Calculated properties

Q: What does r²SCAN+rVV10 give for Sr2CaBiN (space group No. 123)?
A: The DOS effective mass md* of the conduction band is 0.16 m_e, the conduction band effective density of states Nc at 300 K is 1.6e+18 cm^-3, the ΔE to next CB is 0.23 eV, the effective mass of holes is 0.34 m_e, the hole DOS mass mdh is 0.51 m_e and the effective density of states for holes at T = 300 K is 9.2e+18 cm^-3.

Task: estimate the r²SCAN+U result for V6O11F (space group No. 1).
Answer: calculated band gap 0.4 eV

Task: estimate the r2SCAN meta-GGA result for the (100) surface of LaPtInGa2 (space group P4/nmm) (4.4 Å film).
Answer: average DOS within approximately ±0.2 eV of the Fermi level 0.406 states/eV per atom

Q: What does r2SCAN meta-GGA give for CrCo2Pd9 (space group No. 123)?
A: The largest magnetic moment from the spin density integrated over an atomic sphere is 3.36 μ_B.

Task: estimate the AM05 result for Ta4Nb4Pb (space group No. 44) (remark: doubtful: the cells may differ in a second way, such as a distortion that only some of them made, so their differences needn't come from the stated change).
Answer: average DOS within approximately ±0.4 eV of the Fermi level 0.952 states/eV per atom

Q: What does r²SCAN+U give for Ac2ScCrO6 (space group No. 14)?
A: The absolute local spin moment on Cr including SOC is 2.40 μ_B.

Q: What does r²SCAN shifted to the HSE06 gap give for Rb3Al2(PO4)3 (space group No. 36)?
A: The RI (long-wavelength limit) is 1.51, the optical permittivity ε_opt is 2.27, the index of refraction at 589 nm is 1.52, the birefringence in the long-wavelength limit is 0.007, the 589 nm birefringence is 0.007 and the Abbe number is 83.

Q: What does r2SCAN meta-GGA give for CuNiSbS4 (space group No. 74)?
A: The energy above hull (E_hull) is 25 meV atom⁻¹, the atomisation energy per atom is 3.62 eV per atom, the ρ_calc is 4.77 g/cm³ and the formation energy per atom including spin-orbit coupling is -0.347 eV per atom.

Q: What does r2SCAN meta-GGA give for CaIr2Al2 (space group No. 127)?
A: The average Bader volume of Ca is 12.3 Å^3, the average Bader volume of Ir is 28.1 Å^3 and the average Bader volume of Al is 6.2 Å^3.

Q: What does MS2 give for Ti2VSSe5 (space group P3m1)?
A: The average DOS within approximately ±0.2 eV of the Fermi level is 0.335 states/eV per atom, the spin polarization near the Fermi level is 50.02 % and the max. atomic spin moment ms is 1.343 μ_B.

Task: estimate the r²SCAN with HSE06 band edges result for a Ba vacancy (V(Ba)) in Ba3CdTa2O9 (barium cadmium tantalate) (space group No. 164) (site 2d at 1/3 2/3 0.34) (remark: further charges may be stable).
Answer: N_unpaired (q = +2) 0.00, N_unpaired (q = -1) 1 and N_unpaired (q = -2) 0.00

Task: estimate the GGA-PBEsol result for a (010)-oriented slab of RuCuO4 (about 9 Å thick ({100} on the underlying tetragonal axes), with S for the outermost O).
Answer: electron work function 5.9 eV

Q: What does r²SCAN+rVV10 give for Sr2Pt2Bi3 (space group C2/m)?
A: The spectral width of the hyperbolic regime is 0.00 eV and the average interband contribution to Im(ε) in the 800–2500 nm range is 34.

Q: What does r2SCAN meta-GGA give for Ba2Gd2O5 (space group No. 99) (remark: has imaginary modes; without LO-TO splitting)?
A: The highest-frequency Γ mode without LO–TO splitting is 640 cm⁻¹.

Task: estimate the r2SCAN meta-GGA result for Zr3Zn3C (space group Fd-3m).
Answer: plasma energy ħω_p 1.8 eV, RMS Fermi speed 0.15 ×10⁶ m/s, spin-summed Fermi-level DOS 0.87 per eV per atom, Eliashberg coupling constant λ 0.66, transport electron-phonon coupling constant 0.70 and phonon energy ħω where cumulative λtr(ω) reaches λtr/2 19 meV

Task: estimate the r²SCAN+U result for La2MnO6 (space group No. 15) (at 300 K).
Answer: a-axis phonon thermal conductivity κph 2.3 W/mK, κL along b 3.3 W/mK and lattice thermal conductivity κl in the c direction 3.6 W/mK

Task: estimate the PET-OMat-S (machine-learned potential) result for a neutral Ga vacancy (V(Ga)) in In3Ga2As3Sb2 (space group No. 119) (30-atom cell, from the pure elements).
Answer: formation energy 2.3 eV

Q: What does r²SCAN+rVV10 give for δ-NbN (100)/MgB7 (010)?
A: The d_min (film–substrate) is 1.98 Å and the interfacial dipole shift is -0.69 eV.

Q: What does r²SCAN with HSE06 band edges give for a Nb vacancy (V(Nb)) in RbNbO3 (rubidium niobate) (space group No. 99)?
A: The transition level ε(+/0) measured from the VBM is 0.33 eV, the donor ionization energy (+/0) is 2.73 eV, the acceptor ionization energy (0/-) is 1.18 eV, the transition level ε(0/-) measured down from the CBM is 1.88 eV, the transition level ε(-/2-) measured from the VBM is 1.33 eV and the transition level ε(-/2-) measured down from the CBM is 1.73 eV.

Q: What does r²SCAN+rVV10 give for WN (10-10)/CdCN2 (01-12) (remark: this method failed a lab check: work of separation)?
A: The work of separation is 0.704 J/m^2.

Q: What does r2SCAN meta-GGA give for VFePd2 (space group No. 123)?
A: The modulus of elasticity in shear is 89.4 GPa, the Young modulus is 229 GPa, the Poisson's ratio is 0.28, the ρ_calc is 9.46 g/cm³, the bulk modulus B is 172 GPa and the elastic anisotropy (universal index) is 0.98.

Q: What does WC give for Ir3Te2 (space group No. 155)?
A: The average DOS within approximately ±0.2 eV of the Fermi level is 0.736 states/eV per atom.

Task: estimate the r2SCAN meta-GGA result for PtCuZn6 (space group No. 166).
Answer: cell volume per atom 14 Å³/atom

Q: What does r2SCAN meta-GGA give for Hf4PdZn (space group Cmmm)?
A: The zz component of the Pd electric-field-gradient tensor in its principal axis system is -5.64 ×10²¹ V/m², the Pd-site field-gradient asymmetry parameter is 0.09, the Pd NQCC (absolute value) is 90.0 MHz, the position of the highest-frequency peak in the palladium NQR spectrum is 27.0 MHz, the zz component of the Zn electric-field-gradient tensor in its principal axis system is -3.91 ×10²¹ V/m² and the Zn-site field-gradient asymmetry parameter is 0.18.

Q: What does r2SCAN meta-GGA give for Mg8IrPd2 (space group No. 71) (remark: metallic, and in good metals electrons carry most of the heat)?
A: The K/μ is 2.31, the compressional wave velocity is 4.82 km s⁻¹, the transverse wave speed cT is 2.53 km s⁻¹, the average sound speed v_avg is 2.82 km s⁻¹, the TD is 321 K and the κph,min is 0.80 W/mK.

Q: What does r²SCAN+rVV10 with HSE06 band edges give for a S self-interstitial (S(i)) in 1T-platinum disulfide (in the growth that favours it most) (remark: further charges may be stable)?
A: The midgap formation energy is 1.97 eV.

Q: What does r2SCAN meta-GGA give for MgHfIrPd (space group No. 216)?
A: The 400–700 nm absorption cross section per volume of a sphere in water in the small-particle limit is 24 μm²/μm³ and the 700–1350 nm absorption cross section per volume of a sphere in water in the small-particle limit is 4.8 μm²/μm³.

Task: estimate the r2SCAN meta-GGA result for In2O3 (indium oxide) (space group No. 61).
Answer: electron polaron coupling constant α 0.877, electron polaron binding energy 58 meV, electron polaron effective mass 0.22 m_e and mean longitudinal optical phonon energy 66 meV

Task: estimate the r2SCAN meta-GGA result for Na2Cu2HfSe4 (space group No. 12).
Answer: calculated direct band gap 0.08 eV and calculated band gap including spin-orbit coupling 0.08 eV

Task: estimate the r2SCAN meta-GGA result for Y3InC (space group No. 221).
Answer: scattering efficiency of the strongest Raman line 0 ×10⁻⁹ per cm per sr and sum of the scattering efficiencies of all Raman lines 0 ×10⁻⁹ per cm per sr

Q: What does r²SCAN+rVV10 with HSE06 band edges give for interstitial C in 2H-WSe2 (space group P63/mmc) (in the growth that favours it most)?
A: The midgap formation energy is 3.50 eV.

Task: estimate the r²SCAN+rVV10 result for Ba3In2As4 (space group No. 12).
Answer: energy above hull (E_hull) 33 meV atom⁻¹, atomisation energy per atom 3.74 eV per atom and ρ_calc 5.57 g/cm³